First-principles data

Fe1 S4 Ti2 (Fd-3m) (at p = 6 GPa) was studied in r2SCAN, where its magnetization M equals 0.02 μB/atom.